Computed values

When Mn on Sc's site in Sc2S3 [C2/m] (site 2a at 0 0 0) is calculated with r2SCAN with HSE06 band edges, the number of unpaired electrons (q = +1) is 3, the number of unpaired electrons (q = 0) is 4 and the number of unpaired electrons (q = -1) is 5.

When orthorhombic HfCo5 [Cmmm, no. 65] is calculated with r2SCAN with spin–orbit coupling, the spin magnetisation is 1.10 T.

We ran rVV10 on a sheet of HfTaSe2Te2 [C2/m] (1 layer) (remark: doubtful) and found that its electronic density of states near the Fermi level (within about 0.2 eV) is 0.544 states/eV per atom.

When monoclinic La5S6 [C2/m, no. 12] is calculated with r2SCAN+rVV10, the number of 5d electrons per lanthanum atom in filled states is 1.9, the number of 4f electrons per lanthanum atom in filled states is 0.2, the centroid of the occupied La 4f PDOS (EF = 0) is -2.98 eV, the number of 3p electrons per sulfur atom in filled states is 4.6 and the centroid of the occupied S 3p PDOS (EF = 0) is -4.09 eV.

When orthorhombic Cd2Zn2S3Se [Cmm2, no. 35] (+2.4% uniaxial strain along [010]) is calculated with r²SCAN, the largest Zn–ligand distance in the first coordination shell is 2.473 Å and the average lateral strain is -0.786 %.

When monoclinic Ba8IrPdAu2 [P2/m, no. 10] is calculated with r²SCAN, the resistivity–mean free path product along the worst axis is 61.6 ×10⁻¹⁶ Ω m².

When orthorhombic Ba2ZnGa2 [Immm, no. 71] is calculated with r²SCAN, the elastic constant C11 is 97.1 GPa, the elastic constant C12 is 14.4 GPa, the elastic constant C13 is 3.9 GPa, the elastic constant C22 is 56.9 GPa, the elastic constant C23 is 15.9 GPa and the elastic constant C33 is 67.9 GPa.

We ran r²SCAN on orthorhombic Ba8IrPdPt2 [Cmmm, no. 65] and found that its average net Bader charge per Ba atom is 0.93 e, its average net Bader charge per Ir atom is -2.08 e, its average net Bader charge per Pd atom is -1.68 e and its average net Bader charge per Pt atom is -1.83 e.

When a neutral lead vacancy (VPb) in triclinic Pb6Y2HfSn2Te13 [P-1, no. 2] (Pb-rich) is calculated with r2SCAN+rVV10, the E_form is 1.6 eV.

We ran r²SCAN on monoclinic ZrTeO5 [C2/c, no. 15] and found that its E_f is -2.2 eV/atom.

We ran r²SCAN on cubic MoCr2 [Fd-3m, no. 227] and found that its mean atomic volume is 13 Å³ per atom.

When Co-Zr-Cr glass (20 at.% Zr and 7 at.% Cr, balance Co) is calculated with r²SCAN (remark: a learned potential made the glass), the specific heat capacity in the harmonic approximation at 500 K is 0.375 kJ/(kg K) and the specific heat capacity in the harmonic approximation at 600 K is 0.377 kJ/(kg K).